1. WGe2 (tungsten digermanide) in I4/mmm, No. 139: BEEF-vdW volume 15 A^3/atom
2. CaFe4O6 in Cmcm: r2SCAN+U magnetic moment 0.0 μB/atom
3. GaS (gallium(II) sulfide) in P6_3/mmc, No. 194, optimized from the NiAs prototype: MVS (remark: doubtful) DOS near EF (about ±0.2 eV) 0.289 states/eV per atom
4. a-LaNbO4/4H-SiC interface: r2SCAN with hybrid band edges (remark: a learned potential made the glass) hole barrier height 2.35 eV